DFT results

| Compound | Symmetry | Case | Functional | Result |
|---|---|---|---|---|
| intermetallic TiCrNiAl | #216 | - | LAK | largest spin moment on one atom 3.736 μB |
| HgBe3S3Se | R3m | +2% uniaxial strain along [11-20] | GGA-PBEsol | volume 17 Å³/atom |
| cesium potassium sulfide CsKS | #62 | - | r2SCAN+rVV10 | electron effective mass 0.32 m_e |
| ordered Mg0.5Zn0.5S0.75Se0.25 | #6 | - | r2SCAN0 | theoretical band gap 4.4 eV |
| Y8AuAs3Te4 | #166 | - | r2SCAN+rVV10 | mean Bader charge (Y) 1.74 e; mean Bader charge (Au) -2.25 e; mean Bader charge (As) -1.97 e; mean Bader charge (Te) -1.44 e |
| cobalt nickel silicide CoNiSi | #62 | - | r²SCAN | volume 11 Å³/atom |
| iridium(001) bonded to Sr-terminated strontium stannate (010) (orthorhombic perovskite type) | - | - | r2SCAN+rVV10 | spacing 2.46 Å |
| intermetallic TiNbSn | #194 | - | r²SCAN | volume 18 Å³/atom |
| intermetallic CoNi2Ga | #123 | -3% uniaxial strain along [001], other dimensions held | r²SCAN | lowest optical phonon at the zone centre (negative if imaginary) 190.1 cm⁻¹ |
| CuCrHfS4 | P2 | - | HSE | theoretical least direct gap 1.77 eV; theoretical band gap with spin-orbit coupling 1.57 eV |
| strontium titanium oxide Sr2Ti3O8 | #12 | - | r2SCANh | formation energy -3.4 eV/atom |
| rubidium copper chloride Rb3Cu2Cl7 | #68 | - | HSE | theoretical band gap 2.4 eV |